Computed values

DFT (r2SCAN) gives Te$_{3}$O$_{5}$F$_{2}$ (P2$_{1}$, No. 4) a clamped-ion dielectric permittivity ε(∞) of 4.33.
DFT (r2SCAN) gives SrPbO$_{3}$ (R3c, No. 161) a clamped-ion dielectric permittivity ε(∞) of 5.74, a frequency of the softest optical mode at the Brillouin-zone center of 102 cm-1, a highest Γ-point phonon frequency including LO–TO splitting of 616 cm-1, a lowest polar phonon frequency of 102 cm-1 and a zero-frequency birefringence of 1.38.
DFT (r2SCAN) gives AgInS2 (R-3m) a clamped-ion dielectric permittivity ε(∞) of 9.46, a minimum optical vibrational frequency of 61 cm-1, a highest Γ-point phonon frequency including LO–TO splitting of 279 cm-1 and a vibrational frequency of silver moving in phase with its own copies of 67 cm-1.
DFT (r2SCAN) gives Na3LiWO5 (P-1) a clamped-ion dielectric permittivity ε(∞) of 3.21, a frequency of the softest optical mode at the Brillouin-zone center of 76 cm-1, a highest Γ-point phonon frequency including LO–TO splitting of 839 cm-1 and a mean polar phonon frequency of 241 cm-1.
DFT (r2SCAN) gives RbCaIrH$_{6}$ (P6$_{3}$mc, No. 186) a clamped-ion dielectric permittivity ε(∞) of 3.30, a frequency of the softest optical mode at the Brillouin-zone center of 33 cm-1, a highest Γ-point phonon frequency including LO–TO splitting of 2078 cm-1 and a mean polar phonon frequency of 116 cm-1.
DFT (r2SCAN) predicts that CsAg3TiS4 (P-43m) has a clamped-ion dielectric permittivity ε(∞) of 4.73.
hybrid DFT (HSE06) gives K3BiF6 (Fm-3m) a clamped-ion dielectric permittivity ε(∞) of 1.99, a frequency of the softest optical mode at the Brillouin-zone center of -108 cm-1 and a highest Γ-point phonon frequency including LO–TO splitting of 483 cm-1.
DFT (r2SCAN) predicts that Li$_{2}$CaSiO$_{4}$ (Pmc2$_{1}$, No. 26) has a clamped-ion dielectric permittivity ε(∞) of 2.85, a frequency of the softest optical mode at the Brillouin-zone center of 57 cm-1, a highest Γ-point phonon frequency including LO–TO splitting of 1020 cm-1 and a mean polar phonon frequency of 125 cm-1.
DFT (r2SCAN) gives NaBF$_{4}$ (Pmn2$_{1}$, No. 31) a clamped-ion dielectric permittivity ε(∞) of 1.74, a frequency of the softest optical mode at the Brillouin-zone center of 65 cm-1 and a highest Γ-point phonon frequency including LO–TO splitting of 1189 cm-1.
DFT (r2SCAN) gives Bi13O20 (R3) a clamped-ion dielectric permittivity ε(∞) of 6.06.
DFT (r2SCAN) gives LiRaCl$_{3}$ (R$\bar{3}$c, No. 167) a clamped-ion dielectric permittivity ε(∞) of 3.12, a frequency of the softest optical mode at the Brillouin-zone center of 13 cm-1, a highest Γ-point phonon frequency including LO–TO splitting of 330 cm-1 and a mean polar phonon frequency of 73 cm-1.
DFT (r2SCAN) gives K$_{2}$Be$_{3}$SiAs$_{4}$ (C222, No. 21) a clamped-ion dielectric permittivity ε(∞) of 7.02, a minimum optical vibrational frequency of 88 cm-1, a highest Γ-point phonon frequency including LO–TO splitting of 532 cm-1 and a vibrational frequency of potassium moving in phase with its own copies of 107 cm-1.
DFT (r2SCAN) gives KCuZrS$_{3}$ (Cmcm, No. 63) a clamped-ion dielectric permittivity ε(∞) of 7.25.
DFT (r2SCAN) predicts that α-LiBO$_{2}$ has a clamped-ion dielectric permittivity ε(∞) of 2.55.
Experimentally, Ga2S3 (γ, F-43m) has an electronic permittivity of 5.8 (298 K, infrared reflectivity). DFT (r2SCAN) gives Ga$_{2}$S$_{3}$ (Imm2, No. 44) a clamped-ion dielectric permittivity ε(∞) of 5.59.
DFT (r2SCAN) gives PbPtO2 (Imma) a clamped-ion dielectric permittivity ε(∞) of 9.61, a frequency of the softest optical mode at the Brillouin-zone center of 64 cm-1, a highest Γ-point phonon frequency including LO–TO splitting of 596 cm-1 and a mean polar phonon frequency of 100 cm-1.
hybrid DFT (HSE06) gives NaAlSiO4 (Cc) a clamped-ion dielectric permittivity ε(∞) of 2.27, a frequency of the softest optical mode at the Brillouin-zone center of 59 cm-1, a highest Γ-point phonon frequency including LO–TO splitting of 1114 cm-1 and a dielectric factor 1/ε∞ − 1/ε0 in the Fröhlich coupling of 0.265.
DFT (r2SCAN) predicts that MgAl2S4 (Pnma) has a clamped-ion dielectric permittivity ε(∞) of 4.97, a frequency of the softest optical mode at the Brillouin-zone center of 71 cm-1, a highest Γ-point phonon frequency including LO–TO splitting of 541 cm-1 and a mean polar phonon frequency of 287 cm-1.
DFT (r2SCAN) predicts that CuScSe$_{2}$ (P3m1, No. 156) has a clamped-ion dielectric permittivity ε(∞) of 10.57, a frequency of the softest optical mode at the Brillouin-zone center of 83 cm-1, a highest Γ-point phonon frequency including LO–TO splitting of 294 cm-1 and a mean polar phonon frequency of 154 cm-1.
DFT (r2SCAN) gives Ga$_{6}$Ge$_{2}$SiS$_{3}$ (I$\bar{4}$2d, No. 122) a clamped-ion dielectric permittivity ε(∞) of 10.80, a frequency of the softest optical mode at the Brillouin-zone center of 55 cm-1 and a highest Γ-point phonon frequency including LO–TO splitting of 401 cm-1.
DFT (r2SCAN) predicts that CsAgO (I4/mmm) has a clamped-ion dielectric permittivity ε(∞) of 3.67, a minimum optical vibrational frequency of 35 cm-1, a highest Γ-point phonon frequency including LO–TO splitting of 535 cm-1 and a vibrational frequency of silver moving in phase with its own copies of 158 cm-1.
DFT (r2SCAN) gives LiCuF4 (I4/mcm) a clamped-ion dielectric permittivity ε(∞) of 3.08.
DFT (r2SCAN) predicts that LiV$_{2}$ReO$_{9}$ (P$\bar{3}$m1, No. 164) has a clamped-ion dielectric permittivity ε(∞) of 3.32, a minimum optical vibrational frequency of 35 cm-1, a highest Γ-point phonon frequency including LO–TO splitting of 1095 cm-1, a maximum principal refractive index n$_{max}$ of 1.90 and a maximum principal value of the vanadium Born effective charge tensor of 6.38 e.
DFT (r2SCAN) predicts that double perovskite Sr$_{2}$AlTaO$_{6}$ (Fm$\bar{3}$m, No. 225) has a clamped-ion dielectric permittivity ε(∞) of 4.02, a frequency of the softest optical mode at the Brillouin-zone center of 47 cm-1, a highest Γ-point phonon frequency including LO–TO splitting of 868 cm-1 and a mean polar phonon frequency of 198 cm-1.
DFT (r2SCAN) predicts that LiTbCr$_{2}$O$_{8}$ (P$\bar{4}$n2, No. 118) has a clamped-ion dielectric permittivity ε(∞) of 3.38, a frequency of the softest optical mode at the Brillouin-zone center of 74 cm-1, a highest Γ-point phonon frequency including LO–TO splitting of 1033 cm-1 and a mean polar phonon frequency of 159 cm-1.
DFT (r2SCAN) gives Rb2NaLu3F12 (P21/m) a clamped-ion dielectric permittivity ε(∞) of 2.01, a frequency of the softest optical mode at the Brillouin-zone center of -18 cm-1 and a highest Γ-point phonon frequency including LO–TO splitting of 550 cm-1.
DFT (r2SCAN) gives NaNbWO$_{6}$ (R3, No. 146) a clamped-ion dielectric permittivity ε(∞) of 5.03, a frequency of the softest optical mode at the Brillouin-zone center of 74 cm-1, a highest Γ-point phonon frequency including LO–TO splitting of 998 cm-1 and a mean polar phonon frequency of 115 cm-1.
DFT (r2SCAN) predicts that M-YNbO$_{4}$ has a clamped-ion dielectric permittivity ε(∞) of 4.47, a minimum optical vibrational frequency of 131 cm-1 and a highest Γ-point phonon frequency including LO–TO splitting of 844 cm-1.
DFT (r2SCAN) predicts that AgYTe$_{2}$ (P$\bar{4}$2$_{1}$m, No. 113) has a clamped-ion dielectric permittivity ε(∞) of 9.58, a frequency of the softest optical mode at the Brillouin-zone center of 40 cm-1 and a phonon ω$_{max}$ of 191 cm-1.
DFT (r2SCAN) predicts that CuGaI$_{4}$ (I$\bar{4}$, No. 82) has a clamped-ion dielectric permittivity ε(∞) of 4.87.
DFT (r2SCAN) gives Co$_{3}$AlO$_{6}$ (C2/m, No. 12) a clamped-ion dielectric permittivity ε(∞) of 6.36, a frequency of the softest optical mode at the Brillouin-zone center of 254 cm-1, a highest Γ-point phonon frequency including LO–TO splitting of 712 cm-1 and a mean polar phonon frequency of 453 cm-1.
DFT (r2SCAN) gives Zn2P2Se6 (C2/m) a clamped-ion dielectric permittivity ε(∞) of 7.54.